Within r2SCAN+rVV10, Ba₂SnTe₂S₂ (#11) is found to have a Ba 5p electron count per atom (filled states) of 6.0, a band center ε_5p − E_VBM of occupied Ba states of -12.97 eV, a Sn 5s electron count per atom (filled states) of 1.3, a band center ε_5s − E_VBM of occupied Sn states of -8.28 eV, a Sn 5p electron count per atom (filled states) of 2.3 and a Te 5s electron count per atom (filled states) of 1.8.

Within DFT-r2SCAN, BaCu₂S₂ (#141) is found to have a Ba 5p electron count per atom (filled states) of 6.0, a band center ε_5p − E_VBM of occupied Ba states of -12.71 eV, a Cu 3d electron count per atom (filled states) of 9.7, a band center ε_3d − E_VBM of occupied Cu states of -1.44 eV, a S 3p electron count per atom (filled states) of 5.2 and a band center ε_3p − E_VBM of occupied S states of -2.88 eV.

Ca₂ScIr₄Ge₃ (#115) was studied in DFT-r2SCAN, where its Ge 4p electron count per atom (filled states) equals 3.0 and its germanium 4p band centre (filled states only, Fermi level at zero) equals -4.00 eV.

Within DFT-r2SCAN, MgAl₃ (#194) is found to have an Al 3p electron count per atom (filled states) of 2.3 and an aluminum 3p band centre (filled states only, Fermi level at zero) of -3.89 eV.